First-principles data

| compound | space group | case | theory | remark | result |
|---|---|---|---|---|---|
| Ti3FeCu | Fmmm | - | PET-OMat-S (machine-learned potential) | - | formation energy from the elements -0.10 eV atom⁻¹ |
| CaZrSb | P4/nmm | - | PBEsol | without LO-TO splitting | ω_max(Γ) 233 cm⁻¹ |
| MgIn2Ga2 | P4/mbm | - | r²SCAN | - | average volume per atom 22.0 Å^3/atom |
| In3AlSb4 | I-42m | CB electrons | HSE06+SOC | - | maximum power factor divided by relaxation time at 300 K with a Seebeck coefficient magnitude of at least 100 μV/K 0.79 ×10¹⁰ W/(m K² s) |
| Na2SnBr4 | Cmmm | - | PET-OMat-S (machine-learned potential) | - | bulk modulus K 11 GPa |
| AgCdO2 | C2/m | - | r²SCAN | - | G 34.3 GPa; Young's modulus 94.3 GPa; Poisson's ratio 0.38; mass density 8.05 g cm⁻³; bulk modulus 125 GPa; universal elastic anisotropy index 0.22 |
| Sc5As4Se | I4/m | - | r²SCAN | - | formation energy from the elements -1.70 eV atom⁻¹ |
| TlRe3S4Cl2 | P-1 | - | r²SCAN+rVV10 | - | Re–Cl nearest-neighbor distance 2.39 Å; Re–S nearest-neighbor distance 2.39 Å; Tl–Cl nearest-neighbor distance 3.00 Å |
| La8CoRh2Pd | P2/m | - | r²SCAN | - | mean atoms-in-molecules (AIM) charge on La 1.01 e; mean atoms-in-molecules (AIM) charge on Co -1.85 e; mean atoms-in-molecules (AIM) charge on Rh -2.10 e; mean atoms-in-molecules (AIM) charge on Pd -1.99 e |
| Ba3ZnB5O10(PO4) | Pmn21 | at 300 K | r²SCAN | - | lattice heat conductivity 1.4 W/m-K; monoisotopic lattice thermal conductivity 1.5 W/m-K; κ_lat (grain size 100 nm) 1.2 W/m-K; lattice thermal diffusivity (D_lat) 0.70 mm²/s; volumetric specific heat at constant volume 2.02 MJ/(m³ K); heat-capacity-weighted anharmonic linewidth (% of frequency) 2.9 |
| LiCdInSe3 | Cm | - | PBEsol | - | polycrystalline shear wave velocity 1.659 km s⁻¹; Debye temperature from elastic constants 185.9 K |
| CaZn2Sb2 | P-3m1 | interstitial H, in the growth that favours it most | r²SCAN+rVV10 with HSE06 band edges | further charges may be stable | formation energy at the VBM for charge state +1 1.65 eV; formation energy at the VBM for charge state -1 1.70 eV |